tetragonal CrNi2Ag (space group P4/mmm); DFT-HSE06; unit cell volume 49.13 Å³; number of atoms in the cell 4; volume per atom 12.28 Å³
orthorhombic Ga5As3Te2Se (space group Pmm2); r2SCAN+rVV10; unit cell volume (11 atoms) 278.3 Å³
cubic IrAlSi (space group F-43m); DFT-PBEsol; unit cell volume (12 atoms) 189.5 Å³
monoclinic BaCuTeO4 (space group Cc); r2SCAN+rVV10; unit cell volume (28 atoms) 450.2 Å³
rhombohedral ordered Hg0.25Cd0.75Te (space group R3m); Stillinger-Weber (force field); unit cell volume (hexagonal axes) 813.9 Å³; number of atoms in the cell 24; volume per atom 33.91 Å³
tetragonal Mg3BN3 (space group P4/mmm); PET-OMat-S (machine-learned potential); unit cell volume 76.39 Å³; number of atoms in the cell 7; volume per atom 10.91 Å³
rutile TiO2 (space group P4_2/mnm); PET-OMat-S+D3(BJ) (machine-learned potential); unit cell volume (Z = 2) 63.04 Å³
tetragonal RhPt5Cu4 (space group P4/mmm); PET-OMat-S (machine-learned potential); unit cell volume (Z = 1) 140.2 Å³; volume per atom 14.02 Å³
Zn2CdTe3 (space group Cmc21); DFT-PBEsol; unit cell volume (24 atoms) 715.8 Å³; volume per atom 29.83 Å³
LaSF (space group P-6m2); DFT-r2SCAN; unit cell volume (Z = 1) 59.76 Å³
monoclinic AuCu3Sn4 (space group C2); DFT-r2SCAN; unit cell volume (Z = 4) 630.7 Å³
Zn2GaAl3O8 (space group Cm); MACE-MPA-0+D3(BJ) (machine-learned potential); unit cell volume (28 atoms) 283.1 Å³
Cr(OH)Cl2 (space group Fddd); r2SCAN+U; unit cell volume (80 atoms) 1394 Å³; volume per atom 17.43 Å³
Cu2ZnTiS2Se2 (space group C2); DFT-PBEsol; unit cell volume (Z = 2) 316.6 Å³
rock-salt LaN (space group Fm-3m); DFT-PBEsol; unit cell volume (Z = 4) 144.9 Å³
tetragonal SrCaCd2O4 (space group P4/mmm); DFT-PBEsol; unit cell volume 119.5 Å³; number of formula units Z 1